With r2SCAN, we obtain for ScAu2Sb in P4/mmm a 5p orbital population per Sb atom (occupied states) of 3.7 and an antimony 5p band centre (filled states only, Fermi level at zero) of -3.72 eV.
Calculations on Ba3MgTaNbO9 in P3m1 with r2SCAN yield a 5p orbital population per Ba atom (occupied states) of 5.9, an occupied Ba 5p band centre relative to the VBM of -10.29 eV, a 5d orbital population per Ta atom (occupied states) of 2.4, an occupied Ta 5d band centre relative to the VBM of -3.20 eV, a 4d orbital population per Nb atom (occupied states) of 2.6 and an occupied Nb 4d band centre relative to the VBM of -3.30 eV.
With r2SCAN, we obtain for La2IrZn3Ge4 in P-4m2 a 3d orbital population per Zn atom (occupied states) of 9.9, a zinc 3d band centre (filled states only, Fermi level at zero) of -7.95 eV, a 4s orbital population per Ge atom (occupied states) of 1.5, a germanium 4s band centre (filled states only, Fermi level at zero) of -8.92 eV, a 4p orbital population per Ge atom (occupied states) of 3.2 and a germanium 4p band centre (filled states only, Fermi level at zero) of -3.40 eV.
Calculations on MgPt7Sn2P2 in I4/mmm with r2SCAN yield a 3p orbital population per P atom (occupied states) of 3.4 and a phosphorus 3p band centre (filled states only, Fermi level at zero) of -4.94 eV.
Calculations on C6H18O8P2Zn in C2/c with r²SCAN+rVV10 yield a 3d orbital population per Zn atom (occupied states) of 9.9, an occupied Zn 3d band centre relative to the VBM of -3.54 eV, a 1s orbital population per H atom (occupied states) of 0.6, an occupied H 1s band centre relative to the VBM of -4.23 eV, a 2p orbital population per C atom (occupied states) of 3.2 and an occupied C 2p band centre relative to the VBM of -3.12 eV.
With r2SCAN, we obtain for Ba3Ga2Al4 in C2/m a 5p orbital population per Ba atom (occupied states) of 6.0, a barium 5p band centre (filled states only, Fermi level at zero) of -13.87 eV, a 4s orbital population per Ga atom (occupied states) of 1.2, a gallium 4s band centre (filled states only, Fermi level at zero) of -6.42 eV, a 4p orbital population per Ga atom (occupied states) of 2.7 and a gallium 4p band centre (filled states only, Fermi level at zero) of -2.35 eV.
Calculations on CuAg6Au5 in Immm with r2SCAN yield a 3d orbital population per Cu atom (occupied states) of 9.8, a copper 3d band centre (filled states only, Fermi level at zero) of -2.35 eV, a 4d orbital population per Ag atom (occupied states) of 9.9, a silver 4d band centre (filled states only, Fermi level at zero) of -4.71 eV, a 5d orbital population per Au atom (occupied states) of 9.8 and a gold 5d band centre (filled states only, Fermi level at zero) of -4.38 eV.
Calculations on Ti3Fe2Ga in P4/mmm with r2SCAN yield a 4p orbital population per Ga atom (occupied states) of 2.6 and a gallium 4p band centre (filled states only, Fermi level at zero) of -3.12 eV.
With r2SCAN, we obtain for Mg6NiAg2 in P-62m a 3d orbital population per Ni atom (occupied states) of 9.2, a nickel 3d band centre (filled states only, Fermi level at zero) of -1.48 eV, a 4d orbital population per Ag atom (occupied states) of 9.9 and a silver 4d band centre (filled states only, Fermi level at zero) of -5.33 eV.
Calculations on Ba2NiPd3Sb4 in P-4m2 with r2SCAN yield a 5p orbital population per Ba atom (occupied states) of 6.0, a barium 5p band centre (filled states only, Fermi level at zero) of -13.48 eV, a 3d orbital population per Ni atom (occupied states) of 9.0, a nickel 3d band centre (filled states only, Fermi level at zero) of -1.37 eV, a 4d orbital population per Pd atom (occupied states) of 9.4 and a palladium 4d band centre (filled states only, Fermi level at zero) of -3.24 eV.
With r²SCAN+U, we obtain for Li3MnV4O12 in P1 a 3d orbital population per Mn atom (occupied states) of 5.1, an occupied Mn 3d band centre relative to the VBM of -3.66 eV, a 3d orbital population per V atom (occupied states) of 2.9, an occupied V 3d band centre relative to the VBM of -5.50 eV, a 2p orbital population per O atom (occupied states) of 4.9 and an occupied O 2p band centre relative to the VBM of -4.72 eV.
Calculations on LaAsS in I4/mmm with r2SCAN yield a 5d orbital population per La atom (occupied states) of 1.9, a 4f orbital population per La atom (occupied states) of 0.2, a lanthanum 4f band centre (filled states only, Fermi level at zero) of -1.86 eV, a 4s orbital population per As atom (occupied states) of 1.7, an arsenic 4s band centre (filled states only, Fermi level at zero) of -10.19 eV and a 4p orbital population per As atom (occupied states) of 3.4.